crystal  symmetry  functional  result
ZnTiSc2N  P4/mmm, tetragonal  PET-OMat-S (machine-learned potential)  lowest q = 0 optical phonon frequency ν_opt (minus sign if imaginary) 126.6 cm-1
ordered K0.5Na0.5MgBi  P4mm, tetragonal  GW (G0W0@r²SCAN)  calculated minimum direct energy gap 1.022 eV